Simulation summary

WSb2O6 [P-1], substitutional Te impurity at the Sb site (TeSb), site 2i at 0.13 0.57 0.67 by r²SCAN with HSE06 band edges => (1+/0) thermodynamic transition level above the valence band edge 2.43 eV, (1+/0) thermodynamic transition level below the conduction band edge 0.01 eV
hafnium tungstate [P-3m1], -0.8% biaxial strain in the (0001) plane by rVV10 (remark: doubtful: it relaxed to a cell whose proportions differ from the given one's by over 8%) => softest optical mode frequency at q = 0 (negative if unstable) 12.95 1/cm
Nb3S4 [P63/m], Pd substituting for Nb, 1 in 12 by HSE06 (remark: doubtful: it includes the strain energy of another functional's geometry) => substitution energy E_sub 2.52 eV
MgZr3Ir4 [R-3m] by r2SCAN => number of electrons in occupied 4d states per Zr atom 3.0, centre of gravity of the occupied Zr 4d states with respect to the Fermi energy -3.69 eV, number of electrons in occupied 5d states per Ir atom 8.1, centre of gravity of the occupied Ir 5d states with respect to the Fermi energy -3.43 eV
Na2Mg3Br8 [R-3m] by DD-r²SCANH with spin-orbit coupling => calculated band-gap energy 6.76 eV
half-Heusler titanium cobalt antimonide [F-43m] by r2SCAN (remark: signs depend on the cell's orientation) => lattice contribution to the linear electro-optic coefficient r41 -1.03 pm/V
TlCl [Pm-3m] by RPBE => isotropic shear modulus 3.75 GPa, effective isotropic Young modulus Y 10.4 GPa, aggregate Poisson's ratio 0.382, single-crystal elastic constant C11 32.2 GPa, single-crystal elastic constant C12 5.8 GPa, single-crystal elastic constant C13 5.8 GPa [measured: shear modulus 9 GPa, Young's modulus 24 GPa, Poisson's ratio 0.33 (CsCl type, 300 K, Hill average from single-crystal constants, ultrasonic pulse), C11 40.1 GPa (single crystal), C12 15.5 GPa (single crystal)]
Ag5Al [P4/mmm], +0.75% uniaxial strain along [100] by EAM (force field) => softest optical mode frequency at q = 0 (negative if unstable) 51.37 1/cm
ScAlN2 (110) [wurtzite (10-10)] on top of GaAs (110) by r²SCAN+rVV10 => work of separation per unit area 1.07 J/m^2, shortest interatomic distance across the interface 1.95 Å, interface dipole -1.45 eV
YPr2Rb3Se6 [C2/m] by r²SCAN+rVV10 => distance between the nearest yttrium and selenium atoms 2.90 Å, distance between the nearest praseodymium and selenium atoms 2.99 Å, distance between the nearest rubidium and selenium atoms 3.40 Å
melt-quenched amorphous silicon aluminum oxide (Al/(Si+Al) = 0.31) by r²SCAN+rVV10 (remark: a learned potential made the glass; the cells have voids) => material density 2.37 g/cm^3
GaInS3 [P6_1], substitutional Cl impurity at the S site (ClS) (site 2 of 3), 1 in 18 by r2SCAN => substitution energy E_sub 0.55 eV
Sb2Te2Se [R3m], valence-band holes by r²SCAN with spin–orbit coupling (remark: The undoped crystal's own electrons and holes change the coefficient by 10 μV/K or more up to 10¹⁸ per cm³ at 300 K, up to 10¹⁹ at 600 K and up to 10²⁰ at 900 K, and the second set's often at heavier doping and lower temperature too. Those values hang on the gap, and on giving electrons and holes the same relaxation time. r2SCAN usually makes a gap too narrow. HSE06 gives these bands a gap of 0.28 eV) => Seebeck coefficient S at T = 300 K and doping concentration 1e+18 cm⁻³ 340 μV/K, Seebeck coefficient S at T = 300 K and doping concentration 1e+19 cm⁻³ 222 μV/K, Seebeck coefficient S at T = 300 K and doping concentration 1e+20 cm⁻³ 132 μV/K, Seebeck coefficient S at T = 300 K and doping concentration 1e+21 cm⁻³ 33 μV/K
AlCoMg [Imma] by PBEsol => ΔHf -0.21 eV per atom
Sc3AgN [I4/mcm] by r2SCAN => Im ε_inter at ħω = 3 eV 9.7, Im ε_inter at ħω = 5 eV 7.2
IrY3Si2 [Pnma] by r2SCAN => mean atoms-in-molecules (AIM) basin volume for Y 17.0 Å³, mean atoms-in-molecules (AIM) basin volume for Ir 28.0 Å³, mean atoms-in-molecules (AIM) basin volume for Si 28.7 Å³
TiTa2V2B6 [Cmmm] by r2SCAN => Re εr at 633 nm wavelength 0.91, ε2 at 633 nm 20
C2H5N4O3PZn [P2_1/c] by r²SCAN+rVV10 shifted to the HSE06 gap => long-wavelength refractive index 1.66, clamped-ion dielectric permittivity ε(∞) 2.75, optical constant n at 589 nm 1.68, birefringence in the long-wavelength limit 0.192, 589 nm birefringence 0.209, Abbe value 40
VTiLa2O6 [P2_1/c], start: r²SCAN by DFT (r²SCAN) => Eg (r2SCAN starting point of G0W0) 0.66 eV
SnPd2Mg3 [P4/mmm] by r2SCAN => reflectivity at 450 nm 69 %, reflectivity at 550 nm 78 %, reflectivity at 633 nm 81 %, reflectivity at 650 nm 80 %
NbP2Se6 [P1] by r²SCAN+rVV10 and HSE06 (remark: signs depend on the cell's orientation) => d31 coefficient 0.3 pC/N, d32 coefficient 0.1 pC/N, d33 coefficient -0.2 pC/N, d34 coefficient 1.1 pC/N, d35 coefficient -0.5 pC/N, d36 coefficient -2.7 pC/N
Ag2La4N [P2_1/m] by r2SCAN => DOS at the Fermi level 0.75 per eV per atom
ZrB2 on AlP(001) by r2SCAN => interfacial energy γ 1.47 J/m^2
Zn2Au2AgBa [P-3m1] by r2SCAN => unscreened Drude plasma energy 4.76 eV, minimum unscreened plasma energy over polarizations 2.46 eV, lowest-energy plasmon 7.37 eV, plasmonic quality factor −ε1/ε2 at 633 nm 0.40, total solar absorptance of an opaque surface 34 %, luminous transmittance T_lum for a 10 nm thin film 28 %